Calculated properties

formula  symmetry  theory  effective mass of electrons [m_0]
AgGaSTe  I212121  HISS  0.17